## tetragonal La-Au-Ga compound LaAu8Ga4 (#139)
r2SCAN results
energy above hull: 60 meV/atom
cohesive energy: 3.61 eV/atom
states at Fermi level: 0.34 per eV per atom
unenhanced Sommerfeld coefficient: 10.3 mJ/(mol K²)
density: 13.99 g/cm³
formation energy with spin-orbit coupling: -0.335 eV/atom

## tetragonal Ti-Rh-Pd compound Ti2Rh9Pd (#123)
r2SCAN results
energy above hull: 31 meV/atom
cohesive energy: 5.63 eV/atom
states at Fermi level: 0.87 per eV per atom
unenhanced Sommerfeld coefficient: 24.5 mJ/(mol K²)
density: 11.17 g/cm³

## rhombohedral tantalum vanadium selenide Ta3VSe8 (#166)
r2SCAN+rVV10 results
energy above hull: 11 meV/atom
cohesive energy: 5.22 eV/atom
states at Fermi level: 0.35 per eV per atom
unenhanced Sommerfeld coefficient: 9.8 mJ/(mol K²)
density: 7.50 g/cm³
formation energy with spin-orbit coupling: -0.923 eV/atom

## Ni14PdCu (Amm2)
r2SCAN results
energy above hull: 58 meV/atom
cohesive energy: 4.53 eV/atom
states at Fermi level: 1.13 per eV per atom
unenhanced Sommerfeld coefficient: 42.6 mJ/(mol K²)
density: 9.40 g/cm³

## orthorhombic Fe-Ni-Rh compound FeNiRh (#44)
r2SCAN results
energy above hull: 97 meV/atom
cohesive energy: 4.99 eV/atom
states at Fermi level: 0.71 per eV per atom
unenhanced Sommerfeld coefficient: 5.04 mJ/(mol K²)
density: 9.64 g/cm³

## orthorhombic magnesium zinc silicide MgZnSi (#62)
r2SCAN results
energy above hull: 72 meV/atom
cohesive energy: 2.68 eV/atom
states at Fermi level: 0.22 per eV per atom
unenhanced Sommerfeld coefficient: 1.53 mJ/(mol K²)
density: 3.86 g/cm³

## orthorhombic Nb-W-Mo compound NbW2Mo (#71)
r2SCAN results
energy above hull: 9 meV/atom
cohesive energy: 7.08 eV/atom
states at Fermi level: 0.40 per eV per atom
unenhanced Sommerfeld coefficient: 3.76 mJ/(mol K²)
density: 14.2 g/cm³
formation energy with spin-orbit coupling: -0.069 eV/atom

## rhombohedral Y-Pd-Au compound Y2Pd3Au3 (#155)
r2SCAN results
energy above hull: 89 meV/atom
cohesive energy: 4.61 eV/atom
states at Fermi level: 0.50 per eV per atom
unenhanced Sommerfeld coefficient: 9.36 mJ/(mol K²)
density: 11.85 g/cm³
formation energy with spin-orbit coupling: -0.760 eV/atom